Formula, Theory, Median optical transition energy [eV]
β-RbCuC2, DFT (PBEsol), 4.104
zinc-blende MgTe, DFT (PBEsol), 4.849